## monoclinic MoW5Ir4Ni2 intermetallic in Cm, biaxially strained by +2.4% in the (001) plane, cell otherwise fixed
SOGGA results
DOS within ~0.4 eV of EF: 0.811 states/eV per atom